{"formula": "CsGaSbBr₇", "sg": "#11", "xc": "r²SCAN+rVV10", "net magnetic moment [μB/formula unit]": 0.00}
{"formula": "Ti₉Rh₇", "sg": "#8", "xc": "r²SCAN", "net magnetic moment [μB/formula unit]": 0.00}
{"formula": "Sc₂CoIn", "sg": "#123", "xc": "PBEsol", "remark": "the magnetic order is undecided", "net magnetic moment [μB/formula unit]": 0.50}
{"formula": "Co₈Fe₄AlSi₃", "sg": "#221", "xc": "PBEsol", "remark": "another spin order may be lower", "net magnetic moment [μB/formula unit]": 20.83}
{"formula": "Ta6Fe7", "sg": "R-3m", "xc": "optB86b-vdW", "remark": "other calculations of this phase find no net moment", "net magnetic moment [μB/formula unit]": 7.63}
{"formula": "WTi2VO8", "sg": "P2/m", "xc": "r²SCAN", "remark": "another spin order may be lower", "net magnetic moment [μB/formula unit]": 2.02}
{"formula": "Sr₇CaTa₃₂O₈₈", "sg": "#149", "xc": "r²SCAN", "net magnetic moment [μB/formula unit]": 0.00}
{"formula": "FeMoSi₂", "sg": "#4", "xc": "PBE", "remark": "other calculations of this phase find no net moment", "net magnetic moment [μB/formula unit]": 0.70}
{"formula": "Ag2S3", "sg": "Fdd2", "xc": "HSE06", "net magnetic moment [μB/formula unit]": 0.00}
{"formula": "Fe₆Ga₂B", "sg": "#58", "xc": "revTPSS", "net magnetic moment [μB/formula unit]": 11.77}
{"formula": "Mg₂ZnP₂", "sg": "#156", "xc": "r²SCAN", "net magnetic moment [μB/formula unit]": 0.00}
{"formula": "HfAg₃", "sg": "#59", "xc": "r²SCAN", "net magnetic moment [μB/formula unit]": 0.00}
{"formula": "FeVSe₄", "sg": "#8", "xc": "r²SCAN+rVV10", "net magnetic moment [μB/formula unit]": 0.87}
{"formula": "CaAlPO", "sg": "#129", "xc": "r²SCAN", "remark": "the magnetic order is undecided", "net magnetic moment [μB/formula unit]": 0.11}
{"formula": "Mg₂Zn₃O₈H₈Br₆", "sg": "#2", "xc": "r²SCAN+rVV10", "net magnetic moment [μB/formula unit]": 0.00}
{"formula": "CoMnFe₂O₆", "sg": "#146", "xc": "r²SCAN+U", "net magnetic moment [μB/formula unit]": 4.0}
{"formula": "Sc₄Mn₂Ga₃C₃", "sg": "#15", "xc": "r²SCAN", "net magnetic moment [μB/formula unit]": 0.00}
{"formula": "Mg2SiS4", "sg": "I-4", "xc": "r²SCAN", "net magnetic moment [μB/formula unit]": 0.00}
{"formula": "Eu₃Zn₂Ga", "sg": "#123", "xc": "r²SCAN", "remark": "another spin order may be lower", "net magnetic moment [μB/formula unit]": 21.24}
{"formula": "WTe3O9", "sg": "R-3", "xc": "r²SCAN+rVV10", "net magnetic moment [μB/formula unit]": 0.00}
{"formula": "Li₂CdCrCl₆", "sg": "#1", "xc": "r²SCAN+U", "net magnetic moment [μB/formula unit]": 0.00}
{"formula": "ScMnBr₅", "sg": "#15", "xc": "HSE06", "remark": "another spin order may be lower", "net magnetic moment [μB/formula unit]": 5.00}
{"formula": "V₃GaC₂", "sg": "#194", "xc": "r²SCAN", "net magnetic moment [μB/formula unit]": 0.00}
{"formula": "vanadium pentoxide", "sg": "#62", "xc": "r²SCAN+rVV10", "net magnetic moment [μB/formula unit]": 0.00}